First-principles data

1. monoclinic PbPuBr₆ (C2/m): r2SCAN+rVV10 total magnetic moment per formula unit 4.0 μB
2. trigonal Hg₃CrSe₂F₆ (P3̄m1): r2SCAN+rVV10 total magnetic moment per formula unit 2.00 μB
3. trigonal Sb(SeO₃)F₃ (P3̄): vdW-DF-cx total magnetic moment per formula unit 0.00 μB
4. trigonal Mg₂Ga₂N (P3̄m1): r2SCAN+rVV10 total magnetic moment per formula unit 0.00 μB
5. cubic PbCaFeNbO₆ (F4̄3m): AM05+U (remark: another spin order may be lower) total magnetic moment per formula unit 5.00 μB
6. KThCuPo3 (Cmcm): r2SCAN+rVV10 total magnetic moment per formula unit 0.00 μB
7. monoclinic Co₂NiCl₅Br (Cm): rev-vdW-DF2 (remark: another spin order may be lower) total magnetic moment per formula unit 8.00 μB
8. rhombohedral YCu₃Se₃ (R3̄): DFT-HSE06 total magnetic moment per formula unit 0.00 μB
9. hexagonal Hf₂NiS (P6₃/mmc): DFT-r2SCAN total magnetic moment per formula unit 0.00 μB
10. spinel MgV2O4 (Fd-3m): optB88-vdW (remark: not the ground state) total magnetic moment per formula unit 3.90 μB
11. Cr2TeO6 (P42/mnm): r2SCAN+U+rVV10 total magnetic moment per formula unit 0.00 μB
12. orthorhombic dimanganese phosphide (Cmcm): DFT-r2SCAN total magnetic moment per formula unit 0.00 μB